{"formula": "chromium ruthenium oxide (Cr2RuO6)", "sg": "P4_2/mnm", "xc": "PBE", "total magnetic moment per formula unit [μB]": 2.01}